Crystal  Space group  Theory  Remark  Result
GdV2O4  I41/amd  r²SCAN  the magnetic order is undecided  magnetic moment 0.00 μB/formula unit
Al2S3  R-3c  r²SCAN+rVV10  -  magnetic moment per formula unit 0.00 μB
GeSi3O8  P3221  r²SCAN  -  magnetic moment per formula unit 0.00 μB
Fe7Si  Pm-3  r²SCAN  -  total spin moment 17.90 μB per formula unit
YRu3Ga2  P6/mmm  r²SCAN  -  net magnetic moment 2.45 μB per formula unit
VGeSi  P3212  r²SCAN  -  magnetic moment per formula unit 0.30 μB
CaSnN2  I-42d  r²SCAN+rVV10  -  magnetic moment per formula unit 0.00 μB
Cu2SiO4  P2/c  r²SCAN  -  net magnetic moment per f.u. 0.00 μB
CrSI  Pmmn  v2-sregTM  -  total magnetic moment 3.0 μB per formula unit
K3Co2O5  P1  r²SCAN+U  the magnetic order is undecided  magnetic moment 1.0 μB per formula unit
GdFeO3  Pnma  r²SCAN  the magnetic order is undecided  total magnetic moment 0.00 μB/formula unit
Li4Mn9Fe2GeO16  P-4m2  r²SCAN+U  the magnetic order is undecided  total spin moment 25.00 μB/formula unit
Co3VSe4  R3m  r²SCAN  -  net moment per formula unit 0.00 μB
LiSbO3  C2/m  r²SCAN  -  total spin moment per formula unit 0.00 μB
Li3MoBr6  P31m  r²SCAN+D4  -  net magnetic moment 0.00 μB/formula unit
Ca2ErRh2  Immm  r²SCAN  4f moments left out  total magnetic moment 0.00 μB per formula unit
Ni6Pd5Ge6  Cmm2  r²SCAN  -  magnetic moment per formula unit 0.00 μB
Na2CuNiO4  C2/m  r²SCAN+U  -  total magnetic moment 0.00 μB per formula unit
RbPO3  P21/c  r²SCAN  -  net moment per formula unit 0.00 μB
Co3Au3Sn2  P-4m2  r²SCAN  another spin order may be lower  net magnetic moment 5.27 μB/formula unit
EuAg7Cd4InSn3Te12S4  P1  r²SCANh  -  magnetic moment per formula unit 7.00 μB
Li5Ca4MgAs5  R3m  r²SCAN+rVV10  -  total magnetic moment per formula unit 0.00 μB
Bi24TaAs7S48  P1  r²SCAN+rVV10  -  magnetic moment per formula unit 0.00 μB
BaFe2Nb2O9  Fmm2  r²SCAN+U  -  magnetic moment 0.00 μB per formula unit